Calculated properties

| formula | space group | method | remark | net moment per formula unit [μB] |
|---|---|---|---|---|
| BiSe2Ti | P-6m2, no. 187 | rSCAN | another spin order may be lower | 0.83 |
| RhY | Cmcm, no. 63 | PBE | - | 0.00 |
| Cr8Fe3NiO16 | P1, no. 1 | r2SCAN | another spin order may be lower | 10.00 |
| Si2ThV2 | I4/mmm, no. 139 | r2SCAN | - | 0.00 |
| Hf2MnRu | Fm-3m | r2SCAN | - | 1.17 |
| TaWMo2Co12 | P-6m2 | r2SCAN | another spin order may be lower | 5.13 |
| AlOsRe | I4mm, no. 107 | r2SCAN | - | 0.00 |
| Ag2In5La4 | P2/m, no. 10 | r2SCAN | - | 0.62 |
| SiTiV | F-43m, no. 216 | PBEsol | another spin order may be lower | 3.32 |
| AlLiSn | P63mc, no. 186 | PBE | - | 0.00 |
| Ca3CoO12Se4 | I41/a, no. 88 | r2SCAN+U | - | 3.0 |
| HfZrAu2Ga2 | P-6m2 | r2SCAN | - | 0.00 |
| N2NiW | P63/mmc, no. 194 | r2SCAN+rVV10 | - | 0.00 |
| CaK2Sn | Fm-3m, no. 225 | r2SCAN+rVV10 | - | 0.00 |
| Al5CoPd4 | P4/mmm, no. 123 | HSE12s | - | 1.67 |
| AlLuMgO4 | Pnma, no. 62 | HSE06 | - | 0.00 |
| Co2GeZr | Fm-3m, no. 225 | r2SCAN | - | 2.0 |
| Ga3Ir2MnRh2 | F-43m, no. 216 | r2SCAN | - | 4.66 |
| HfLa2O5 | C2/c, no. 15 | r2SCAN | - | 0.00 |
| AuGdNi | Imm2, no. 44 | PBE | - | 0.00 |
| BaPbSe2SnTe | Pmn21, no. 31 | r2SCAN+rVV10 | - | 0.00 |
| GeNa4S8SnZn2 | P1, no. 1 | r2SCAN+rVV10 | - | 0.00 |
| BiCrO4 | P21/c, no. 14 | r2SCAN+U+rVV10 | - | 1.00 |
| BrO4Sb2Sm | P4/mmm, no. 123 | PBEsol | another spin order may be lower | 5.00 |
| Co6Cu | C2/m, no. 12 | SOGGA11 | another spin order may be lower | 9.56 |
| L21 MnRu2Si | - | LDA | in its own antiferromagnetic order | 0.00 |
| Mo5Ta6Ti | Cmmm, no. 65 | r2SCAN+rVV10 | the magnetic order is undecided | 0.00 |
| CuGeSbTe | R3m | r2SCAN+rVV10 | - | 0.00 |
| La3Au2Si2 | Immm | r2SCAN | - | 0.00 |
| MnPd9Ta2 | P4/mmm, no. 123 | r2SCAN+rVV10 | other calculations of this phase find no net moment | 5.04 |
| Ba2CoNiO6 | Pmma, no. 51 | r2SCAN | the magnetic order is undecided | 1.0 |
| Ba2Pd9Hg | P-6m2 | BEEF-vdW | - | 0.00 |